DFT-r2SCAN run on TaCr3CN3 (P3m1) finished: volume of the unit cell = 70.96 Å³, number of formula units Z = 1
HSEsol run on ZrIr2Zn (Fm-3m) finished: volume of the unit cell = 243.3 Å³, number of atoms in the cell = 16, volume per atom = 15.21 Å³
rev-vdW-DF2 run on Cd2SeTe (Pmmn) finished: volume of the unit cell = 206.1 Å³, number of formula units Z = 2
MACE-MPA-0 (machine-learned potential) run on BaCoFeAs2 (I-4m2) finished: volume of the unit cell (Z = 2) = 197.7 Å³, volume per atom = 19.77 Å³
DFT-HSE06 run on Al2RuPd (Fm-3m) finished: volume of the unit cell (Z = 4) = 214.6 Å³
r²SCAN+rVV10 run on MnMgO2 (P4/mmm) (remark: not the ground state) finished: volume of the unit cell = 40.68 Å³, number of formula units Z = 1
SevenNet-0 (machine-learned potential) run on In4N3P (Pmm2) finished: volume of the unit cell (Z = 1) = 146.8 Å³
r²SCAN+rVV10 run on KSc2PS2 (R-3m) finished: volume of the unit cell (hexagonal axes) = 387.5 Å³, number of atoms in the cell = 18
r²SCAN+U run on MnFe6P8O32 (P1) finished: volume of the unit cell (Z = 1) = 543.3 Å³
DFT-r2SCAN run on Na2K4AsSb (P-6m2) finished: volume of the unit cell = 279.5 Å³, number of formula units Z = 1
DFT-r2SCAN run on MgPt3Si (Cm) finished: volume of the unit cell = 332.8 Å³, number of atoms in the cell = 20
LAK run on Au2Sc (I4/mmm) finished: volume of the unit cell = 116.4 Å³, number of formula units Z = 2